{"formula": "R-3c LaCuO3(01-12) on I41md NbP(001)", "xc": "r2SCAN+rVV10", "shortest distance across [Å]": 1.97}
{"formula": "Rb2SnSi3O9", "sg": "P63/m, #176", "xc": "r²SCAN", "theoretical least direct gap [eV]": 5.16, "theoretical band gap with spin-orbit coupling [eV]": 4.86}
{"formula": "ordered Hf0.5Ti0.5O2", "sg": "P2/c, #13", "xc": "r²SCAN", "shear modulus [GPa]": 68, "Young's modulus [GPa]": 179}
{"formula": "Al3BC3", "sg": "P63/mmc, #194", "xc": "r²SCAN", "bulk modulus [GPa]": 159, "experiment": "Al3BC3 (phase not stated): bulk modulus 123 GPa (ceramic)"}
{"formula": "YHAt2", "sg": "P63/mmc, #194", "xc": "optB86b-vdW", "theoretical band gap [eV]": 2.4}
{"formula": "SrPt2Cd4", "sg": "P42/mnm, #136", "xc": "r2SCAN+rVV10, harmonic", "lowest phonon among the waves that double the cell (negative if imaginary) by r2SCAN [cm⁻¹]": 29, "highest phonon at Γ without the LO shift by r2SCAN [cm⁻¹]": 167, "lowest optical phonon at Γ (negative if imaginary) by r2SCAN [cm⁻¹]": 44, "mean phonon frequency by r2SCAN [cm⁻¹]": 101, "zero-point energy by r2SCAN [meV per atom]": 18.9, "ratio of the lowest phonon gap's upper edge to its lower by r2SCAN with dispersion forces (1 if there is no gap)": 1}
{"formula": "Cmc21 Bi2SiO5(100) on Fd-3m Si(100)", "xc": "r2SCAN+rVV10", "work of separation [J/m²]": 2.96, "shortest distance across [Å]": 1.63, "interface dipole [eV]": -1.59}
{"formula": "Heusler Rh2MnAl", "case": "neutral aluminum monovacancy, at the Al-rich extreme", "xc": "r²SCAN", "defect formation energy [eV]": 4.4}
{"formula": "Ca3GeSe2S2", "sg": "Cmc21", "xc": "G₀W₀@r2SCAN (with r2SCAN's spin-orbit coupling added)", "theoretical least direct gap by G0W0 with spin-orbit coupling [eV]": 1.93, "theoretical excess of the least direct gap over the band gap by G0W0 with spin-orbit coupling [eV]": 0.00}
{"formula": "Y3PdIn3Ge2", "sg": "P-62m, #189", "xc": "r²SCAN", "volume [Å³ per atom]": 22}
{"formula": "BiTiBO5", "sg": "C2/c, #15", "xc": "r²SCAN", "quadrupole coupling size (Ti) [MHz]": 61.0, "highest NQR line (Ti) [MHz]": 12.9, "field gradient Vzz (B) [×10²¹ V/m²]": 0.093, "field gradient's asymmetry (B)": 0.65, "quadrupole coupling size (B) [MHz]": 0.091, "highest NQR line (B) [MHz]": 0.049}
{"formula": "Hg3Zn3S4Se2", "sg": "P3m1", "xc": "GGA-PBEsol", "lowest optical phonon at the zone centre (negative if imaginary) [cm⁻¹]": 20.40, "mean lattice thermal conductivity at 300 K [W/(m K)]": 1.769, "lattice thermal conductivity across the c axis at 300 K [W/(m K)]": 2.144, "mean lattice thermal conductivity at 300 K with a single isotope of each element [W/(m K)]": 1.797}
{"formula": "CaGa2As2", "sg": "P63/mmc", "case": "C on As's site", "xc": "HSE", "transition level above valence band (0/-1) [eV]": 0.00, "transition level below conduction band (0/-1) [eV]": 0.48}
{"formula": "Ni9InSn2", "sg": "P-6m2, #187", "xc": "DFT-LDA", "density of states within about 0.4 eV of the Fermi level [states/eV per atom]": 1.406, "spin polarisation near the Fermi level [%]": -40.83, "largest spin moment on one atom [μB]": 0.649}
{"formula": "TeSe2", "sg": "R-3m, #166", "case": "n-type conduction", "xc": "HSE06 with spin–orbit coupling", "highest power factor over relaxation time (300 K) [×10¹⁰ W/(m K² s)]": 1.1, "highest power factor over relaxation time (600 K) [×10¹⁰ W/(m K² s)]": 6.0, "highest power factor over relaxation time (900 K) [×10¹⁰ W/(m K² s)]": 15}
{"formula": "Sr8Co3N8", "sg": "C2/m", "xc": "r²SCAN", "elastic constant (C46) [GPa]": 2.8}